II-Ni4Nb2O9
functional: r2SCAN+U+rVV10
net moment per formula unit: 0.00 μB